r2SCAN meta-GGA predicts that Sc₃NiPd₂Ga₃ (P6̄2m) has a conventional cell volume of 149.0 Å³ and a number of atoms in the cell of 9.
DFT (PBEsol) predicts that ScCo₃B₂ (P6/mmm) has a conventional cell volume of 59.52 Å³, a number of formula units Z of 1 and a volume per atom of 9.920 Å³.
DFT (PBEsol) predicts that Pd₃Ga₂B (Pmm2) has a conventional cell volume of 81.89 Å³ and a number of formula units Z of 1.
PET-OMat-S+D3(BJ) (machine-learned potential) predicts that 4H-silicon carbide has a conventional cell volume of 82.17 Å³ and a number of formula units Z of 4.
rev-vdW-DF2 gives Ta₂MoN₃ (R32) a conventional cell volume (hexagonal axes) of 189.6 Å³, a number of formula units Z of 3 and a volume per atom of 10.53 Å³.
r2SCAN meta-GGA predicts that Cu₃Hg₂Al₂ (I4/mmm) has a conventional cell volume of 220.8 Å³ and a number of formula units Z of 2.
r2SCAN meta-GGA gives Ca₂IrZnC (P4/mmm) a conventional cell volume of 99.93 Å³, a number of formula units Z of 1 and a volume per atom of 19.99 Å³.
r2SCAN meta-GGA gives Zr₄Rh₇Ge₆ (Im3̄m) a conventional cell volume of 542.0 Å³ and a number of atoms in the cell of 34.